According to r²SCAN, IrPt$_{3}$Si$_{2}$(212) surface [Pmmm] has a surface energy of 1.96 J m-2.
At the r²SCAN level, Ca$_{2}$Pt$_{3}$Ga$_{4}$Sn [P$\bar{4}$m2] shows a Ca-3d N(E$_{F}$) per eV per Ca atom of 0.35, a Pt-5d N(E$_{F}$) per eV per Pt atom of 0.28, a Ga-4s N(E$_{F}$) per eV per Ga atom of 0.060, a Ga-4p N(E$_{F}$) per eV per Ga atom of 0.44, a Sn-5s N(E$_{F}$) per eV per Sn atom of 0.051 and a Sn-5p N(E$_{F}$) per eV per Sn atom of 0.24.
At the r²SCAN level, La$_{2}$GaAl [P4/mmm] shows a Drude plasma energy ħΩ_p of 3.41 eV, an RMS Fermi velocity of 5.96 ×10⁵ m/s, a ρ·λ of 29.4 ×10⁻¹⁶ Ω m², a lowest plasma frequency ω$_{p}$ of 3.24 eV, a ħω_p (max) of 3.49 eV and an electrical resistivity times electron mean free path (ρ·λ) for transport along the best axis of 28.8 ×10⁻¹⁶ Ω m².
According to GGA-PBEsol, CdIn$_{2}$SnO$_{6}$ [R3] (+1.5% uniaxial deformation along [1$\bar{1}$00]) has a cell volume per atom of 12.9 Å³ per atom.
According to HSE, a Ge monovacancy next to F incorporated on the O sublattice (V$_\text{Ge}$–F$_\text{O}$) in rutile GeO$_{2}$ (remark: F_O–v_Ge can rearrange into a lower defect; v_Ge can rearrange into a lower defect) has an E$_{bind}$ ((F$_\text{O}$–V$_\text{Ge}$)$^{-2}$ from F$_\text{O}^{+1}$ + V$_\text{Ge}^{-3}$, positive means attraction) of 2.46 eV.
According to r2SCAN + spin-orbit coupling, conduction electrons in cadmium thiogallate (CdGa$_{2}$S$_{4}$) has a S at carrier concentration 1e+18 cm⁻³ and T = 600 K of -402 μV K⁻¹, a S at carrier concentration 1e+19 cm⁻³ and T = 600 K of -212 μV K⁻¹ and a S at carrier concentration 1e+20 cm⁻³ and T = 600 K of -71 μV K⁻¹.
At the DD-RSH-CAM with spin-orbit coupling level, In3Ga4AlSe12S8 [P1] shows a calculated E$_{gap}$ of 2.57 eV.
According to r2SCAN+rVV10 with HSE06 band edges, N incorporated on the As sublattice (N$_\text{As}$) in Ba$_{3}$Si$_{2}$As$_{4}$ [C2/c] (8f position, fractional coordinates 0.25, 0.2, 0.29, synthesis conditions most favouring the defect) has a formation energy for E$_{F}$ in the middle of the band gap of 1.90 eV.
According to r²SCAN, ScPd4In3 [I4/mmm] has an elastic shear modulus of 41.4 GPa, a modulus of elasticity of 112 GPa, a Poisson ratio of 0.36, a crystal density of 9.71 g/cm³, a bulk modulus of elasticity of 133 GPa and an elastic anisotropy index Aᵁ of 1.9.
At the r2SCAN with HSE06 band edges level, N incorporated on the O sublattice (N$_\text{O}$) in berlinite (AlPO$_{4}$) (multiplicity 6, Wyckoff letter c, fractional position 0.16, 0.74, 0.78) shows a trap level E$_{t}$ − E$_{v}$ (0/+1) of 1.41 eV, a trap depth E$_{c}$ − E$_{t}$ (0/+1) of 6.30 eV, a trap level E$_{t}$ − E$_{v}$ (−1/0) of 3.71 eV and a trap depth E$_{c}$ − E$_{t}$ (−1/0) of 4.00 eV.
According to r2SCAN+rVV10, BiGeTe$_{3}$ [C2/m] has an elastic tensor component C$_{44}$ of 13.7 GPa, an elastic tensor component C$_{55}$ of 10.1 GPa, an elastic tensor component C$_{66}$ of 31.9 GPa, an elastic tensor component C$_{15}$ of 3.7 GPa, an elastic tensor component C$_{25}$ of 1.6 GPa and an elastic tensor component C$_{35}$ of -4.2 GPa.
At the r2SCAN + spin-orbit coupling level, Ga$_{2}$SiTe [I$\bar{4}$2d] (remark: The undoped crystal's own electrons and holes change the coefficient by 10 μV/K or more up to 10¹⁸ per cm³ at 900 K, and the second set's often at heavier doping and lower temperature too. Those values hang on the gap, and on giving electrons and holes the same relaxation time. r2SCAN usually makes a gap too narrow. HSE06 gives these bands a gap of 1.28 eV) shows a σ/τ at zero doping and T = 600 K of 0.00071 ×10¹⁸ per Ω m s and a σ/τ at zero doping and T = 900 K of 0.033 ×10¹⁸ per Ω m s.
At the r2SCAN+rVV10 shifted to the HSE06 gap level, LaMnInSe3 [P21/m] shows a RI at 589 nm (along b) of 3.11, a principal index of refraction at λ = 589 nm with vibration direction 26° from c of 3.15 and a refractive index for 589 nm light polarised at an angle of 17° to the a-axis of 3.25.
According to r²SCAN, Sr$_{5}$Mn$_{2}$N$_{6}$ [C2/c] has an energy above the ground-state hull of 50 meV per atom, a cohesive energy per atom of 4.25 eV atom⁻¹ and a crystal density of 4.75 g/cm³.
According to r²SCAN, ScVN$_{2}$ [R$\bar{3}$m] has an elastic shear modulus of 180 GPa, a modulus of elasticity of 433 GPa, a Poisson ratio of 0.20, a crystal density of 5.14 g/cm³, a bulk modulus of elasticity of 239 GPa and an elastic anisotropy index Aᵁ of 0.02.
According to HSEsol, Bi$_{2}$Ge$_{3}$O$_{9}$ [P6$_{3}$/m] has a total magnetic moment per atom of 0.00 μB/atom.
According to r2SCAN with HSE06 band edges, an As monovacancy (V$_\text{As}$) in MgCuAs [P4/nmm] (at the chemical potential limit most favorable to the defect) (remark: further charges may be stable) has a formation energy for E$_{F}$ in the middle of the band gap of 2.52 eV.
According to r2SCAN+rVV10, a substitutionally disordered alloy of Zn$_{0.625}$Cd$_{0.375}$Te [P6$_{3}$mc] has an E$_{mix}$ of 10.1 meV per atom, a ΔH$_{mix}$/[x(1 − x)] of 0.086 eV per shared site, a crystal density of 5.75 g/cm³ and a deviation from Vegard's law, (V − V$_{Vegard}$)/V$_{Vegard}$ of -0.2 %.
At the r²SCAN level, KBi$_{4}$F$_{13}$ [I$\bar{4}$] shows an energy separation between the two highest valence bands of 0.06 eV.
At the r²SCAN level, Y$_{4}$RhGa$_{3}$ [Pmm2] shows a DOS at the Fermi level of 0.87 per eV per atom.
At the r2SCAN with HSE06 band edges level, Cu on Hf's site in monoclinic HfO2 [P21/c] (remark: further charges may be stable) shows a trap level E$_{t}$ − E$_{v}$ (+1/+2) of 0.51 eV, a trap depth E$_{c}$ − E$_{t}$ (+1/+2) of 5.18 eV, a trap level E$_{t}$ − E$_{v}$ (−1/+1) of 0.80 eV and a trap depth E$_{c}$ − E$_{t}$ (−1/+1) of 4.89 eV.
At the r²SCAN level, Y$_{3}$BiO$_{3}$ [C2/m] shows a cell volume per atom of 18.8 Å³ per atom.
At the r2SCAN+rVV10 level, Cs4PCl [R-3m] shows a cell volume per atom of 47.3 Å³ per atom.
At the r2SCAN+rVV10 level, Al$_{0.48}$La$_{0.23}$B$_{0.16}$Si$_{0.13}$O$_{0.935}$N$_{0.42}$ glass (remark: a learned potential made the glass) shows a Born effective charge averaged over Al atoms of 2.70 e, a Born effective charge averaged over B atoms of 1.97 e, a Born effective charge averaged over La atoms of 3.99 e, a Born effective charge averaged over N atoms of -2.37 e, a Born effective charge averaged over O atoms of -2.06 e and a Born effective charge averaged over Si atoms of 3.10 e.